First-principles data

| formula | space group | case | method | remark | surface electron affinity (EA) [eV] |
|---|---|---|---|---|---|
| KGeTe3(001) surface | P-1 | 13.0 Å film | N12 | - | 2.91 |
| Mg2AgInS4 | Cm | (010) surface, 8.1 Å film | HSEsol | - | 3.86 |
| ordered GeS0.375Se0.375Te0.25 | Cm | isolated sheet, 2 layers | rVV10 | doubtful | 3.72 |
| Na2CuV2O4F6·2H2O(001) surface | P21/c | H termination above H and O, from the bulk band edges | DFT-HSE06 | - | 3.43 |
| antiperovskite Ca3PbO(100) surface | Pm-3m | half a plane of Ca2O termination above CaPb, from the bulk band edges | DFT-HSE06 | The ionisation energy lies outside the usual range, so it may be wrong | 1.28 |
| La2MgTe4(110) surface | I-42d | half a plane of Mg termination above LaTe, from the bulk band edges | DFT-HSE06 | - | 3.20 |
| cobaltous chromate(110) surface | Cmcm | O termination above Cr and 2 O, from the bulk band edges | r²SCAN+U | - | 6.84 |
| CsHg2GaTe4(001) surface | I222 | 14.1 Å film | DFT-PBEsol | - | 3.95 |
| pseudo-scheelite caesium perrhenate(011) surface | - | Cs termination above O, from the bulk band edges | DFT-HSE06 | - | 1.69 |
| C4H7N8NaO3 | P-1 | (100) surface, ending in H over HON, from the bulk band edges | DFT-HSE06 | - | 2.33 |